Calculated properties

compound, space group, system, theory, remark, result
ScSb(100)/Si₃Ge(110) [diamond structure (100)], -, -, r2SCAN+rVV10, this method failed a lab check: work of separation, work of separation 0.913 J/m²
La5RhGa2, Pbam, -, DFT (r2SCAN), -, volume 30 Å³/atom
Mg₃Si₉B₃₆C, R3m, conduction electrons, r2SCAN+SOC, -, Seebeck coefficient at 300 K (doping 1e+18 per cm³) -483 μV/K; Seebeck coefficient at 300 K (doping 1e+19 per cm³) -288 μV/K; Seebeck coefficient at 300 K (doping 1e+20 per cm³) -117 μV/K; Seebeck coefficient at 300 K (doping 1e+21 per cm³) -30 μV/K
Ti₂AuGa, Pmmn, no spin, DFT (r2SCAN), -, volume 16 Å³/atom
CaLa₁₄Sc, P4/mmm, -, DFT (r2SCAN), -, field gradient Vzz (Ca) -0.41 ×10²¹ V/m²; field gradient's asymmetry (Ca) 0.00; quadrupole coupling size (Ca) 0.405 MHz; highest NQR line (Ca) 0.087 MHz; field gradient Vzz (Sc) -0.68 ×10²¹ V/m²; field gradient's asymmetry (Sc) 0.00
Cr₃NbS₈, R3̄m, -, DFT (r2SCAN), -, bulk modulus 51 GPa
Fe₃Sn₂Ge, P6/mmm, -, DFT (r2SCAN), -, states at Fermi level with spin-orbit coupling 0.44 per eV per atom
Fe₅SiB₂, I4/mcm, -, DFT (PBEsol), -, shear modulus 106 GPa; Young's modulus 272 GPa